YAgNiF6 (space group No. 163) | r2SCAN+U | gap slope with pressure: -51.2 meV/GPa | theoretical gap slope with log volume: 1.92 eV | theoretical least direct gap slope with log volume: 1.92 eV | log moment slope with log volume: 0.01 | hydrostatic bulk modulus: 37.4 GPa
Cs2CaCe2Se6 (space group No. 12) | r2SCAN+rVV10 | gap slope with pressure: 39.2 meV/GPa | theoretical gap slope with log volume: -1.10 eV | theoretical least direct gap slope with log volume: -1.11 eV | hydrostatic bulk modulus: 28.0 GPa